Formula; Symmetry; Method; Remark; Result
LaInSi; Imma; DFT-r2SCAN; -; "conventional cell volume (12 atoms) 304.1 Å³; volume per atom 25.34 Å³"
Au2CuIn; I4/mmm; DFT-r2SCAN; -; "conventional cell volume (Z = 2) 136.1 Å³; volume per atom 17.01 Å³"
RbAgZnSe2; Cmme; DFT-PBEsol; -; conventional cell volume (20 atoms) 538.5 Å³
NaLi2Sb; Imm2; DFT-r2SCAN; -; unit cell volume (24 atoms) 484.8 Å³
Mg2PbGeP2As2; C2; DFT-r2SCAN; -; volume of the conventional unit cell (16 atoms) 407.9 Å³
Cs2SbF5; Cmcm; PET-MAD-S 1.6 (machine-learned potential); -; "cell volume V 679.1 Å³; number of formula units Z 4"
SnCdO2; I4mm; DFT-PBE; -; "unit cell volume 150.8 Å³; number of formula units Z 2"
Co3V3O8; R-3m; DFT-r2SCAN; -; "conventional cell volume (hexagonal axes) 426.3 Å³; number of formula units Z 3"
CuBr3; R-3m; DFT-r2SCAN; -; "cell volume V (hexagonal axes) 315.3 Å³; number of formula units Z 3"
rock-salt lanthanum monosulphide; Fm-3m; DFT-PBEsol; -; "unit-cell volume 195.7 Å³; number of atoms in the cell 8"
Cs2SiF6; Fm-3m; DFT-HSE06; -; "volume of the unit cell 733.7 Å³; number of formula units Z 4; volume per atom 20.38 Å³"
Ni2IrZn; Pmm2; DFT-r2SCAN; -; unit cell volume (Z = 1) 48.32 Å³
In4NAs3; R3m; r2SCAN+D4; -; "unit-cell volume (hexagonal axes) 595.2 Å³; number of formula units Z 3; volume per atom 24.80 Å³"
Cu4Al3; R3m; DFT-r2SCAN; -; unit cell volume (hexagonal axes, 21 atoms) 276.4 Å³
NiRu3Co4; C222; DFT-HSE06; doubtful; "volume of the unit cell 203.3 Å³; number of formula units Z 2"
Ag2F3; R-3c; DFT-r2SCAN; -; "unit-cell volume (hexagonal axes) 457.8 Å³; number of atoms in the cell 30"
CaZn2AsP; P2_1/m; DFT-r2SCAN; -; "unit cell volume 198.9 Å³; number of atoms in the cell 10"
Y3PdZn2; P4/mmm; mBEEF; -; unit cell volume (Z = 1) 134.0 Å³
Mg2Au2Ga; Immm; mBEEF; -; "unit cell volume 184.3 Å³; number of atoms in the cell 10"
Na3FeO3; P21/c; PBE+U; -; "unit-cell volume 395.4 Å³; number of formula units Z 4; volume per atom 14.12 Å³"
YbCu2; P6_3/mmc; DFT-r2SCAN; -; "conventional cell volume 195.0 Å³; number of atoms in the cell 12"
Ga2Al3N5; I4/mmm; WC; -; unit-cell volume (20 atoms) 178.3 Å³
CaCo2TiO6; R32; MACE-MPA-0 (machine-learned potential); -; "unit cell volume (hexagonal axes) 315.1 Å³; number of atoms in the cell 30"
NbGaAl6; P4/mmm; DFT-r2SCAN; -; "unit-cell volume 128.0 Å³; number of atoms in the cell 8"
CdMnS2; P3m1; DFT-r2SCAN; -; unit cell volume (4 atoms) 93.84 Å³
YPd2Ga; Fm-3m; DFT-r2SCAN; -; unit cell volume (16 atoms) 284.9 Å³
Co2Ni5; C2/m; DFT-r2SCAN; -; "cell volume V 148.0 Å³; number of formula units Z 2; volume per atom 10.57 Å³"
Ti2Cd; Fmmm; r2SCAN+SOC; -; "volume of the conventional unit cell 217.8 Å³; number of atoms in the cell 12"
CuAlF5; Pmmm; DFT-r2SCAN; -; "volume of the unit cell (Z = 1) 79.59 Å³; volume per atom 11.37 Å³"
In2Al2NSb3; Pmm2; DFT-PBE; -; volume of the conventional unit cell (Z = 1) 212.0 Å³
CdHgSSe; R3m; Stillinger-Weber (force field); -; "unit cell volume (hexagonal axes) 316.4 Å³; number of formula units Z 3"
(AsF3)(BF3); P-1; r2SCAN+rVV10; -; "unit-cell volume 230.7 Å³; number of atoms in the cell 16"